[r2SCAN+SOC] Ca2BN2F (space group Pnma, orthorhombic), conduction-band electrons: Seebeck coefficient at 300 K (doping 1e+18 per cm³) = -560 μV/K, Seebeck coefficient at 300 K (doping 1e+19 per cm³) = -363 μV/K, Seebeck coefficient at 300 K (doping 1e+20 per cm³) = -177 μV/K, Seebeck coefficient at 300 K (doping 1e+21 per cm³) = -53 μV/K
[HSE06+SOC] HfTiO4 (space group P1), electrons (remark: The electrons are so heavy that they may hop rather than move in bands, which the calculation assumes): Seebeck coefficient at 300 K (doping 1e+18 per cm³) = -718 μV/K, Seebeck coefficient at 300 K (doping 1e+19 per cm³) = -520 μV/K, Seebeck coefficient at 300 K (doping 1e+20 per cm³) = -321 μV/K, Seebeck coefficient at 300 K (doping 1e+21 per cm³) = -120 μV/K
[HSE06+SOC] Ti4Pd3CaO12 (space group Im-3, cubic), mobile holes (h⁺) (remark: The holes are so heavy that they may hop rather than move in bands, which the calculation assumes): Seebeck coefficient at 300 K (doping 1e+18 per cm³) = 754 μV/K, Seebeck coefficient at 300 K (doping 1e+19 per cm³) = 556 μV/K, Seebeck coefficient at 300 K (doping 1e+20 per cm³) = 358 μV/K, Seebeck coefficient at 300 K (doping 1e+21 per cm³) = 163 μV/K
[r2SCAN+SOC] TlNaCs2F6 (space group Fm-3m, cubic), conduction-band electrons: Seebeck coefficient at 300 K (doping 1e+18 per cm³) = -462 μV/K, Seebeck coefficient at 300 K (doping 1e+19 per cm³) = -268 μV/K, Seebeck coefficient at 300 K (doping 1e+20 per cm³) = -103 μV/K, Seebeck coefficient at 300 K (doping 1e+21 per cm³) = -25 μV/K
[r2SCAN+SOC] Nb3ZrO6 (space group R-3, rhombohedral), mobile holes (h⁺) (remark: The undoped crystal's own electrons and holes change the coefficient by 10 μV/K or more up to 10¹⁸ per cm³ at 900 K, and the second set's often at heavier doping and lower temperature too. Those values hang on the gap, and on giving electrons and holes the same relaxation time. r2SCAN usually makes a gap too narrow. HSE06 gives these bands a gap of 1.93 eV): Seebeck coefficient at 300 K (doping 1e+18 per cm³) = 623 μV/K, Seebeck coefficient at 300 K (doping 1e+19 per cm³) = 425 μV/K, Seebeck coefficient at 300 K (doping 1e+20 per cm³) = 231 μV/K, Seebeck coefficient at 300 K (doping 1e+21 per cm³) = 71 μV/K
[HSE06+SOC] ilmenite-type zinc metagermanate, conduction-band electrons: Seebeck coefficient at 300 K (doping 1e+18 per cm³) = -326 μV/K, Seebeck coefficient at 300 K (doping 1e+19 per cm³) = -145 μV/K, Seebeck coefficient at 300 K (doping 1e+20 per cm³) = -38 μV/K
[r2SCAN+SOC] Sn(BF4)2 (stannous fluoroborate) (space group C2/m, monoclinic), mobile holes (h⁺): Seebeck coefficient at 300 K (doping 1e+18 per cm³) = 693 μV/K, Seebeck coefficient at 300 K (doping 1e+19 per cm³) = 494 μV/K, Seebeck coefficient at 300 K (doping 1e+20 per cm³) = 296 μV/K, Seebeck coefficient at 300 K (doping 1e+21 per cm³) = 106 μV/K
[r2SCAN+SOC] ordered Hg0.5Cd0.5Te (space group P-4m2, tetragonal), conduction-band electrons (remark: The undoped crystal's own electrons and holes change the coefficient by 10 μV/K or more up to 10¹⁸ per cm³ at 600 K and up to 10¹⁹ at 900 K, and the second set's often at heavier doping and lower temperature too. Those values hang on the gap, and on giving electrons and holes the same relaxation time. r2SCAN usually makes a gap too narrow. HSE06 gives these bands a gap of 0.45 eV): Seebeck coefficient at 300 K (doping 1e+18 per cm³) = -79 μV/K, Seebeck coefficient at 300 K (doping 1e+19 per cm³) = -40 μV/K
[HSE06+SOC] wurtz-stannite CdLi2SiS4, mobile holes (h⁺): Seebeck coefficient at 300 K (doping 1e+18 per cm³) = 616 μV/K, Seebeck coefficient at 300 K (doping 1e+19 per cm³) = 419 μV/K, Seebeck coefficient at 300 K (doping 1e+20 per cm³) = 229 μV/K, Seebeck coefficient at 300 K (doping 1e+21 per cm³) = 65 μV/K
[r2SCAN+SOC] C6H4Ag2N4 (space group P21/c), holes: Seebeck coefficient at 300 K (doping 1e+18 per cm³) = 638 μV/K, Seebeck coefficient at 300 K (doping 1e+19 per cm³) = 440 μV/K, Seebeck coefficient at 300 K (doping 1e+20 per cm³) = 248 μV/K, Seebeck coefficient at 300 K (doping 1e+21 per cm³) = 96 μV/K
[HSE06+SOC] La2CaS2F4 (space group I4/mmm, tetragonal), conduction-band electrons: Seebeck coefficient at 300 K (doping 1e+18 per cm³) = -431 μV/K, Seebeck coefficient at 300 K (doping 1e+19 per cm³) = -239 μV/K, Seebeck coefficient at 300 K (doping 1e+20 per cm³) = -86 μV/K
[r2SCAN+SOC] monoclinic lanthanum niobate, mobile holes (h⁺): Seebeck coefficient at 300 K (doping 1e+18 per cm³) = 688 μV/K, Seebeck coefficient at 300 K (doping 1e+19 per cm³) = 490 μV/K, Seebeck coefficient at 300 K (doping 1e+20 per cm³) = 294 μV/K, Seebeck coefficient at 300 K (doping 1e+21 per cm³) = 115 μV/K
[r2SCAN+SOC] ordered HfSe0.5S1.5 (space group P-3m1, trigonal), mobile holes (h⁺) (remark: The undoped crystal's own electrons and holes change the coefficient by 10 μV/K or more up to 10¹⁸ per cm³ at 900 K, and the second set's often at heavier doping and lower temperature too. Those values hang on the gap, and on giving electrons and holes the same relaxation time. r2SCAN usually makes a gap too narrow. HSE06 gives these bands a gap of 1.44 eV): Seebeck coefficient at 300 K (doping 1e+18 per cm³) = 575 μV/K, Seebeck coefficient at 300 K (doping 1e+19 per cm³) = 377 μV/K, Seebeck coefficient at 300 K (doping 1e+20 per cm³) = 187 μV/K, Seebeck coefficient at 300 K (doping 1e+21 per cm³) = 46 μV/K
[HSE06+SOC] Ag2Li3Ge3 (space group Pn-3m, cubic), mobile holes (h⁺): Seebeck coefficient at 300 K (doping 1e+18 per cm³) = -22 μV/K, Seebeck coefficient at 300 K (doping 1e+19 per cm³) = -22 μV/K, Seebeck coefficient at 300 K (doping 1e+20 per cm³) = -19 μV/K, Seebeck coefficient at 300 K (doping 1e+21 per cm³) = 14 μV/K
[r2SCAN+SOC] C5H6BiCl4N (space group Cc, monoclinic), mobile holes (h⁺): Seebeck coefficient at 300 K (doping 1e+18 per cm³) = 595 μV/K, Seebeck coefficient at 300 K (doping 1e+19 per cm³) = 398 μV/K, Seebeck coefficient at 300 K (doping 1e+20 per cm³) = 210 μV/K, Seebeck coefficient at 300 K (doping 1e+21 per cm³) = 78 μV/K
[HSE06+SOC] PbTaF7 (space group P21/m), holes: Seebeck coefficient at 300 K (doping 1e+18 per cm³) = 675 μV/K, Seebeck coefficient at 300 K (doping 1e+19 per cm³) = 477 μV/K, Seebeck coefficient at 300 K (doping 1e+20 per cm³) = 280 μV/K, Seebeck coefficient at 300 K (doping 1e+21 per cm³) = 98 μV/K